SiTe2 (space group No. 122); HSE06; electronic dielectric constant: 7.74; refractive index: 2.78; birefringence: 0.024; below-gap reflectance: 0.222; electronic polarizability volume: 16.4 Å³ per formula unit
IrRhSrAs2 (space group No. 119); r2SCAN; atomic volume: 20.1 Å^3/atom
CoTi5Si2 (space group No. 115); PBEsol; elastic stiffness coefficient c33: 329.8 GPa; elastic stiffness coefficient c44: 39.40 GPa; Voigt-Reuss-Hill Poisson ratio ν_VRH: 0.333; polycrystalline P-wave velocity: 6.621 km s⁻¹; polycrystalline transverse sound velocity: 3.310 km s⁻¹; Debye temperature from elastic constants: 458.9 K
Y3CoAlS7 (space group P63), (10-10) surface, ending in S over S and Y; r2SCAN; vertical relaxation of surface sulfur (negative towards the centre of the slab): -0.27 Å
RaGeN2 (space group Cmce); r2SCAN; calculated bandgap: 2.43 eV
Pm-3m MgAg(111) on C2/c Y2SiO5(11-1), fit 2; r2SCAN+rVV10 (remark: this method failed a lab check: work of separation); work of separation per unit area: 1.32 J m⁻²
CuHf2As4 (space group No. 115); r2SCAN; Fermi-level DOS including spin-orbit effects: 0.17 per eV per atom
β-SnSe, vacancy on the Sn sublattice (VSn), in the growth regime where the defect forms most readily; r2SCAN+rVV10 with HSE06 band edges (remark: By its imaginary polar vibration the perfect crystal would distort at 0 K, and these numbers are for the undistorted form); charge-state +1 formation energy (EF at the VB maximum): 2.26 eV
Zn2YLaAs2O2 (space group No. 99); r2SCAN; √⟨u²⟩ per Cartesian component for La at 0 K: 0.034 Å; √⟨u²⟩ per Cartesian component for Y at 0 K: 0.038 Å; √⟨u²⟩ per Cartesian component for Zn at 0 K: 0.048 Å; √⟨u²⟩ per Cartesian component for As at 0 K: 0.043 Å; √⟨u²⟩ per Cartesian component for O at 0 K: 0.056 Å
amorphous GeO2, W-for-Ge substitution (WGe), average over sites, Fermi level at the valence band maximum, μ_W from bcc W and μ_Ge from elemental Ge; r2SCAN (remark: the same calculation in HSE06 failed its lab check; a learned potential made the glass); formation energy of the +2 charge state: -4.48 eV; formation energy of the +1 charge state: -2.43 eV; formation energy of the 0 charge state: -0.19 eV; formation energy of the -1 charge state: 3.94 eV
AgSr2N (space group No. 63); r2SCAN; average Bader charge of Sr: 1.36 e; average Bader charge of Ag: -0.77 e; average Bader charge of N: -1.95 e
FeCs4Se4 (space group No. 137); HSE06; calculated bandgap: 0.46 eV